Simulation summary

HSE predicts that Al₃Fe₂Ru in P4/mmm (remark: doubtful: it relaxed to a cell whose proportions differ from the given one's by over 8%) has a unit-cell volume (Z = 1) of 79.61 Å³ and a volume per atom of 13.27 Å³.
r²SCAN predicts that AlLiNb₂O₆ in Pmm2 has a unit cell volume of 115.3 Å³ and a number of formula units Z of 1.
RPBE predicts that hexagonal InN has a cell volume V of 65.35 Å³ and a number of formula units Z of 2.
GGA-PBE predicts that Ga4C in R-3m has a unit cell volume (hexagonal axes, 45 atoms) of 893.1 Å³.